Computed values

[strained cells' levels (r2SCAN, without spin-orbit coupling)] CdI2-type magnesium bromide: hole deformation potential = 2.6 eV
[strained cells' levels (r2SCAN, without spin-orbit coupling)] CdBeGe2P4 in I-4: hole deformation potential = 2.5 eV